Simulation summary

Within PET-OMat-S (machine-learned potential), tetragonal hafnia (HfO₂) (space group P4₂/nmc, no. 137) is found to have a unit cell volume of 67.50 Å³ and a number of atoms in the cell of 6. Within PBEsol, MgSnN2 (space group I-42d) is found to have a cell volume of 223.3 Å³ and a number of atoms in the cell of 16. TaIr2In (space group I4/mmm) was studied in PBEsol, where its unit-cell volume equals 127.9 Å³ and its number of formula units Z equals 2. monoclinic sodium antimonite (NaSbO₂) (space group C2/c, no. 15) was studied in r²SCAN, where its unit cell volume (Z = 4) equals 247.4 Å³. cubic Ba₃Bi₄O₁₂ (space group Im3̄m, no. 229) was studied in r2SCAN+rVV10, where its volume of the conventional unit cell equals 620.2 Å³ and its number of formula units Z equals 2. Within vdW-DF3-opt2, rock-salt lanthanum monotelluride is found to have a unit cell volume (Z = 4) of 266.4 Å³. Within rev-vdW-DF2, orthorhombic SnGeSe₂ (space group Pmn2₁, no. 31) is found to have a conventional cell volume of 202.8 Å³ and a number of formula units Z of 2. trigonal Cr₄Cd₂CAs (space group P3̄m1, no. 164) was studied in HSE06 (remark: not the ground state; doubtful), where its unit cell volume equals 106.3 Å³ and its number of atoms in the cell equals 8. Within PBEsol, orthorhombic Ta₄VW (space group Pmma, no. 51) is found to have a volume of the conventional unit cell of 199.1 Å³ and a number of formula units Z of 2. Within r²SCAN, cubic Ba₂MgWSe₆ (space group Fm3̄m, no. 225) is found to have a volume of the conventional unit cell (40 atoms) of 1070 Å³ and a volume per atom of 26.74 Å³. Within LDA, rock-salt rubidium bromide is found to have a conventional cell volume of 296.8 Å³ and a number of formula units Z of 4. CrO2 (space group R3m) was studied in LDA, where its unit-cell volume (hexagonal axes, 9 atoms) equals 80.37 Å³. Within r2SCAN+D3(BJ), tetragonal copper gallium oxide (CuGaO₂) (space group I4mm, no. 107) is found to have a volume of the conventional unit cell of 101.1 Å³ and a number of formula units Z of 2. Within r2SCAN+rVV10, monoclinic Pd₃AuTe₈ (space group C2/m, no. 12) is found to have a unit-cell volume (24 atoms) of 595.2 Å³ and a volume per atom of 24.80 Å³. Within BLYP, cubic CeRu₄P₁₂ (space group Im3̄, no. 204) is found to have a unit cell volume of 560.3 Å³ and a number of formula units Z of 2. Within r²SCAN, orthorhombic Ti₂TaCu₃ (space group Pmmm, no. 47) is found to have a unit cell volume (6 atoms) of 85.50 Å³.